crystal  symmetry  functional  result
Sc6GaSb2  P-62m  DFT-r2SCAN  E_above_hull 0.0 meV atom⁻¹; cohesive energy (E_coh) 4.35 eV/atom; electronic density of states at the Fermi level N(E_F) 0.64 per eV per atom; γ_band 13.50 mJ/(mol K²); D_calc 4.70 g cm⁻³; spin-orbit-corrected formation energy per atom -0.780 eV/atom
NiAs-type IrSn  -  DFT-r2SCAN  E_above_hull 0.0 meV atom⁻¹; cohesive energy (E_coh) 5.45 eV/atom; electronic density of states at the Fermi level N(E_F) 0.37 per eV per atom; γ_band 1.74 mJ/(mol K²); D_calc 13.3 g cm⁻³; spin-orbit-corrected formation energy per atom -0.228 eV/atom
intermetallic MgMnPd6  I4mm, #107  DFT-r2SCAN  E_above_hull 2 meV atom⁻¹; cohesive energy (E_coh) 4.11 eV/atom; electronic density of states at the Fermi level N(E_F) 0.79 per eV per atom; γ_band 14.96 mJ/(mol K²); D_calc 9.90 g cm⁻³
intermetallic Nb5Al4  P63/mcm, #193  DFT-r2SCAN  E_above_hull 63 meV atom⁻¹; cohesive energy (E_coh) 5.49 eV/atom; electronic density of states at the Fermi level N(E_F) 0.52 per eV per atom; γ_band 11.07 mJ/(mol K²); D_calc 6.24 g cm⁻³
Ag6CdTe4 (silver cadmium telluride)  I-42m, #121  r2SCAN+rVV10  E_above_hull 44 meV atom⁻¹; cohesive energy (E_coh) 2.88 eV/atom; electronic density of states at the Fermi level N(E_F) 0.007 per eV per atom; γ_band 0.18 mJ/(mol K²); D_calc 7.92 g cm⁻³; spin-orbit-corrected formation energy per atom -0.111 eV/atom
W2OsB2  Pnnm  DFT-r2SCAN  E_above_hull 35 meV atom⁻¹; cohesive energy (E_coh) 7.56 eV/atom; electronic density of states at the Fermi level N(E_F) 0.48 per eV per atom; γ_band 5.60 mJ/(mol K²); D_calc 17.25 g cm⁻³; spin-orbit-corrected formation energy per atom -0.250 eV/atom
Fe2Ta11Se8 (iron tantalum selenide)  Pnnm, #58  DFT-r2SCAN  E_above_hull 12 meV atom⁻¹; cohesive energy (E_coh) 6.17 eV/atom; electronic density of states at the Fermi level N(E_F) 0.39 per eV per atom; γ_band 19.3 mJ/(mol K²); D_calc 11.11 g cm⁻³; spin-orbit-corrected formation energy per atom -0.597 eV/atom
Zr6PtAs2  P-62m  DFT-r2SCAN  E_above_hull 23 meV atom⁻¹; cohesive energy (E_coh) 6.03 eV/atom; electronic density of states at the Fermi level N(E_F) 0.63 per eV per atom; γ_band 13.41 mJ/(mol K²); D_calc 8.15 g cm⁻³; spin-orbit-corrected formation energy per atom -0.969 eV/atom
intermetallic MgWPd6  P4/mmm, #123  DFT-r2SCAN  E_above_hull 13 meV atom⁻¹; cohesive energy (E_coh) 4.57 eV/atom; electronic density of states at the Fermi level N(E_F) 0.31 per eV per atom; γ_band 5.84 mJ/(mol K²); D_calc 11.72 g cm⁻³; spin-orbit-corrected formation energy per atom -0.285 eV/atom
Ti4PN2S  P-6m2  DFT-r2SCAN  E_above_hull 50 meV atom⁻¹; cohesive energy (E_coh) 5.99 eV/atom; electronic density of states at the Fermi level N(E_F) 0.40 per eV per atom; γ_band 7.60 mJ/(mol K²); D_calc 4.83 g cm⁻³
Ti4Ni2In5  P2/m  DFT-r2SCAN  E_above_hull 19 meV atom⁻¹; cohesive energy (E_coh) 3.96 eV/atom; electronic density of states at the Fermi level N(E_F) 0.37 per eV per atom; γ_band 9.7 mJ/(mol K²); D_calc 7.40 g cm⁻³
Cu2MnGaTe4 (copper manganese gallium telluride)  I-42m, #121  r2SCAN+rVV10  E_above_hull 29 meV atom⁻¹; cohesive energy (E_coh) 3.39 eV/atom; electronic density of states at the Fermi level N(E_F) 0.35 per eV per atom; γ_band 6.56 mJ/(mol K²); D_calc 5.84 g cm⁻³; spin-orbit-corrected formation energy per atom -0.291 eV/atom